DFT results

formula, symmetry, system, functional, remark, result
1T-platinum ditelluride, -, "Sc(Pt) center, 1 of 9 replaced", GGA-PBEsol, -, density of states within about 0.4 eV of the Fermi energy 0.385 states/eV per atom
lithium cobalt fluoride LiCoF4, P21/c, -, r²SCAN+U, -, mean onsite force constant of the lithium atoms 46 N/m; mean onsite force constant of the cobalt atoms 366 N/m; mean onsite force constant of the fluorine atoms 129 N/m
C14H15BrO3, P21, -, r²SCAN+rVV10, -, number of 2p electrons per carbon atom in filled states 2.8; mean energy of the filled carbon 2p states measured from the valence band edge -4.47 eV; number of 1s electrons per hydrogen atom in filled states 0.7; mean energy of the filled hydrogen 1s states measured from the valence band edge -4.74 eV; number of 2p electrons per oxygen atom in filled states 4.5; mean energy of the filled oxygen 2p states measured from the valence band edge -3.79 eV
zirconium vanadium boride ZrV2B6, P6/mmm, -, PET-OMAD-S (machine-learned potential), -, lowest optical phonon frequency at Γ (imaginary shown as negative) 246.6 cm-1
Li2MgGeTe4, I-42m, -, r²SCAN+rVV10, -, G-modulus 11 GPa; Young's modulus 30 GPa
Sn3Se3S, -, "neutral Sn(Se) center (2-fold site) in a sheet, calculated in a cell of 28 atoms", N12-SX, doubtful, ionization potential (IP) 4.54 eV
Ba2GeSe2S2, Ama2, -, r²SCAN+rVV10, -, net spin moment 0.00 μB/atom
cesium lithium tin chloride CsLiSnCl6, P312, -, r²SCAN+rVV10, -, "calculated direct gap Eg,dir with spin-orbit coupling included 3.62 eV"
Sr3Mg3In8 intermetallic, Immm, -, r²SCAN, -, superconducting gap parameter Δ 0.018 meV; London magnetic penetration depth 64 nm; coherence length in the superconducting state 5400 nm; electronic heat capacity coefficient renormalised by electron-phonon coupling 15 mJ/(K² mol of formula units); D(EF) including both spins 0.33 per eV per atom; Drude plasma frequency 3.6 eV
MgNiGa intermetallic, I4mm, in the MgPdGa lattice, GGA-PBEsol, -, elastic stiffness constant C13 32.18 GPa; elastic stiffness constant C33 75.74 GPa; elastic stiffness constant C44 51.67 GPa; Poisson's ratio (Voigt–Reuss–Hill average) 0.254
Zr3NbO, Pm-3m, -, r²SCAN, -, G-modulus 65 GPa; Young's modulus 170 GPa
hafnium zirconium nickel antimonide Hf2ZrNi4Sb4, I-42m, temperature: 600 K, r²SCAN, -, frequency at which the normalised accumulated lattice thermal conductivity for 100 nm crystallites reaches 50% 64 cm-1; frequency at which the normalised accumulated lattice thermal conductivity for 100 nm crystallites reaches 90% 155 cm-1